## ZnNi<sub>10</sub>P<sub>3</sub> in P-3m1, trigonal
DFT-r2SCAN results
unit cell volume: 460.7 Å³
number of atoms in the cell: 42
volume per atom: 10.97 Å³

## ordered GeZr<sub>0.5</sub>Ti<sub>0.5</sub>O<sub>3</sub> in R3m, rhombohedral
DFT-PBE results
conventional cell volume (hexagonal axes): 408.5 Å³
number of atoms in the cell: 30

## hexagonal gadolinium oxysulphide
DFT-r2SCAN results
volume of the conventional unit cell: 85.78 Å³
number of formula units Z: 1

## cubic perovskite CsCdF3 in Pm-3m
PET-OMat-S (machine-learned potential) results
cell volume: 94.90 Å³
number of atoms in the cell: 5
volume per atom: 18.98 Å³